Simulation summary

* monoclinic Mg$_2$V$_3$S$_5$ [C2/m]: r2SCANh electronic band gap (r2SCANh hybrid meta-GGA) 2.85 eV, difference between the direct and fundamental band gaps (r2SCANh) 0.11 eV
* SiC(110) [F-43m]/orthorhombic Ca$_2$Ga$_2$O$_5$(010) heterojunction: r2SCAN+rVV10 with HSE06 band edges ΔE$_v$ (film relative to the substrate) 1.79 eV, ΔE$_c$ (film relative to the substrate) 0.01 eV
* nordenskiöldine (CaSn(BO$_3$)$_2$), antimony substitutional on tin (Sb$_\text{Sn}$): r2SCAN with HSE06 band edges no-phonon line energy for hole trapping by the defect in charge state -1 3.86 eV, Franck–Condon shift for hole capture at charge -1 1.39 eV, avg. phonon energy (h⁺ capture at q = -1) 71 meV, lower bound on the electron–phonon coupling strength (Huang–Rhys S) for hole capture at defect charge -1 19.5, classical NMP hole-capture barrier (initial charge state -1) 1.10 eV, photoluminescence peak energy for radiative recombination of a valence-band hole with the defect in charge state -1 2.48 eV
* (110) orthorhombic GaIrS surface [Pmn2$_1$], outermost layer GaS, subsurface Ir, from the bulk band edges: r2SCAN surface electron affinity χ 4.38 eV
* Hf5NbPd4Al6 [Amm2]: PET-OMAD-S (machine-learned potential) (remark: doubtful: the cell and its end members may not have kept one structure) energy of mixing ΔE$_{mix}$ (reference states: Hf$_3$Pd$_2$Al$_3$ and Nb$_3$Pd$_2$Al$_3$, both in space group P-62m) 4.442 meV atom⁻¹
* tetragonal BaCu$_5$ZnP$_2$ [P4/mmm]: r2SCAN ρλ along the worst axis 33.9 ×10⁻¹⁶ Ω m²
* rhombohedral LiTaF$_6$ (lithium hexafluorotantalate) [R-3], sulfur substitutional on fluorine (S$_\text{F}$), under the most favorable growth conditions for the defect: r2SCAN with HSE06 band edges (remark: further charges may be stable) charge-state +3 formation energy (E$_F$ at the VB maximum) -8.48 eV, charge-state +2 formation energy (E$_F$ at the VB maximum) -4.99 eV, charge-state +1 formation energy (E$_F$ at the VB maximum) -1.75 eV, charge-state 0 formation energy (E$_F$ at the VB maximum) 2.27 eV, charge-state -1 formation energy (E$_F$ at the VB maximum) 7.93 eV
* hexagonal Co$_3$TeO$_8$ [P6$_3$mc]: r2SCAN+U volume magnetization μ$_{0M}$ 0.095 T
* triclinic Hf$_4$CN$_2$ [P1], ordered P1 structure with 25% unlike-atom pairs: r2SCAN theoretical energy band gap 0.00 eV
* MgGa2SnN4 [Pmn21]: r2SCAN, for one domain at 0 K absolute c-axis piezoelectric strain coefficient d$_{33}$ 5.1 pC/N
* monoclinic RbAg$_3$Se$_2$ [C2/m]: r2SCAN linear pressure coefficient of E$_g$ 2.6 meV/GPa, theoretical band gap volume deformation potential -0.08 eV, theoretical direct-gap volume deformation potential a$_V$ -0.55 eV, hydrostatic bulk modulus 32.0 GPa
* AcPdAs [P63/mmc]: HSE06 theoretical energy band gap 0.00 eV
* monoclinic Ba$_6$Bi$_2$SbN [P2$_1$/c]: r2SCAN+rVV10 d$_{NN}$(Ba–N) 2.79 Å, d$_{NN}$(Ba–Sb) 3.34 Å, d$_{NN}$(Ba–Bi) 3.50 Å
* tetragonal YFePd$_6$ [P4/mmm]: r2SCAN average interband ε₂ between 800 and 2500 nm 37
* tetragonal Cu$_2$CoSnS$_4$ (copper cobalt tin sulphide) [I-42m]: r2SCAN energy separation to the next valence band of the same spin 0.16 eV
* monoclinic BaP$_3$ [C2/m], at T = 600 K: r2SCAN+rVV10 intragrain lattice thermal conductivity along a for a grain size of 100 nm 1.0 W/(m·K), κ$_L$ ∥ b (within one 100 nm grain) 0.94 W/(m·K), intragranular κ$_{lat}$ along the c axis (grain size 100 nm) 1.3 W/(m·K)
* YPt2B2C [I4/mmm]: PBEsol wavenumber of the lowest-lying optical phonon at the Brillouin zone centre (negative if imaginary) 64.26 cm⁻¹, phonon-limited in-plane resistivity ρ$_{ab}$ at 300 K 47.06 μΩ cm, ρ$_c$ (phonon-limited, 300 K) 42.45 μΩ cm, λ$_{ep}$ 1.345, electronic mean free path ℓ at 300 K 3.373 nm
* triclinic ZnNi$_9$O$_{10}$ [P-1]: HSE06 volume 9.2 Å3/atom
* tetragonal Rh$_4$Zn$_3$Si [I4/mmm]: r2SCAN ρλ along the worst axis 12.9 ×10⁻¹⁶ Ω m²
* tetragonal Pb$_4$HgS$_4$Te [I4/m]: PBEsol theoretical energy band gap 0.00 eV
* rhombohedral Mg$_3$Sn$_2$S$_2$Te$_3$ [R3m]: HSE06 volume 25.2 Å3/atom
* ZrNi15Ge4 [P4/mmm]: r2SCAN electric field gradient (EFG) V$_{zz}$ at zirconium nuclei 1.90 ×10²¹ V/m², electric field gradient asymmetry η at the zirconium nucleus 0.00, magnitude of C$_Q$(Zr) 8.09 MHz, position of the highest-frequency peak in the zirconium NQR spectrum 2.43 MHz
* Sb3AsTe6 [P21/m]: an independent-particle absorption spectrum (r2SCAN+rVV10, shifted to G0W0's gap) long-wavelength birefringence in the independent-particle approximation 1.073, spread in the absorption edge across light polarizations 0.15 eV, long-wavelength refractive index (IPA) 5.20, high-frequency dielectric constant ε$_∞$ in the independent-particle approximation 27.00, theoretical maximum solar cell efficiency for a film 100 nm thick 5.2 %, theoretical blueshift of the optical absorption onset from the electronic band gap 0.18 eV
* zincblende gallium monoarsenide [F-43m], indium substitutional on gallium next to a missing gallium atom (In$_\text{Ga}$–v$_\text{Ga}$): HSE06 (remark: In_Ga–v_Ga can rearrange into a lower defect; v_Ga can rearrange into a lower defect) binding energy (energy cost of separating the pair) for E$_F$ at the VBM 0.07 eV, binding energy (energy cost of separating the pair) for E$_F$ at midgap 0.13 eV, binding energy (energy cost of separating the pair) for E$_F$ at the CBM 0.08 eV, binding energy (energy cost of separating the pair) for neutral pair from neutral constituents 0.07 eV